First-principles data

We ran r2SCAN on Ti2MnGa2 in P4/mbm, #127 and found that its total spin moment is 1.72 μB per formula unit.
We ran r2SCAN on Pd2PbSn3 in Fmm2, #42 and found that its net magnetic moment is 0.00 μB/formula unit.
We ran r²SCAN+rVV10 on BaUSi2O8 in Cmcm, #63 and found that its total magnetic moment per formula unit is 0.00 μB.
We ran r2SCAN on Fe3O5 in Ima2, #46 (remark: the magnetic order is undecided) and found that its total spin moment is 0.00 μB per formula unit.
When Ba3Ir3Al2 in P-62m, #189 is calculated with vdW-DF3-opt2, the M_tot is 0.00 μB per formula unit.
We ran r2SCAN on BeGe2O5 in Pnnm, #58 and found that its total spin moment per formula unit is 0.00 μB.
When Ti4Ru2Fe4Ir2Zn3Ga in Fmm2, #42 is calculated with r2SCAN (remark: doubtful; another spin order may be lower), the total magnetization per formula unit is 5.23 Bohr magnetons.
When Sr2CaO3 in C2/m, #12 is calculated with r²SCAN+rVV10, the net moment per formula unit is 0.00 μB.
When Ca2RuIn in P4/mmm is calculated with r2SCAN, the magnetic moment is 0.00 μB/formula unit.
We ran r2SCAN on Ti2Co3Al in P4/mmm, #123 (remark: another spin order may be lower) and found that its total magnetic moment per formula unit is 2.14 μB.
We ran r2SCAN on Cs2RbHgF5 in P4mm, #99 and found that its total magnetic moment is 0.00 μB/formula unit.
We ran r2SCAN on Ti3Ga in Pmmn, #59 and found that its total magnetic moment is 0.00 μB/formula unit.
We ran r²SCAN+rVV10 on RbNbO3 in R3m and found that its total magnetic moment is 0.00 μB/formula unit.
When GdLaO3 in P3m1, #156 is calculated with RPBE (remark: other calculations of this phase find no net moment), the total spin moment is 7.0 μB/formula unit.
We ran r2SCAN on manganese gallium nitride in Pm-3m, #221 and found that its magnetic moment is 3.46 μB per formula unit.
We ran HSEsol on gallium borate in P21, #4 and found that its total magnetization per formula unit is 0.00 Bohr magnetons.
We ran r²SCAN+U on Li2CaCrO4 in I-42m and found that its net moment is 0.00 μB/formula unit.
When HoIr3B in Pm-3m, #221 is calculated with r2SCAN (remark: 4f moments left out), the net magnetic moment is 0.00 μB/formula unit.
We ran r2SCAN on BiRuTe in P21/c and found that its total magnetic moment per formula unit is 0.00 μB.
We ran r2SCAN on GdMgAg2 in Fm-3m, #225 (remark: the magnetic order is undecided) and found that its M_tot is 7.8 μB per formula unit.
We ran r2SCAN on Ti2NbC2 in R-3m, #166 and found that its magnetic moment is 0.70 μB/formula unit.
We ran r2SCAN on RuP in Pnma and found that its total spin moment per formula unit is 0.00 μB.
We ran r2SCAN on ZrMoAl6 in P4/mmm and found that its total spin moment is 0.00 μB per formula unit.
We ran r²SCAN+U on Mn2Sc3AlO8 in P4332, #212 and found that its total spin moment per formula unit is 0.00 μB.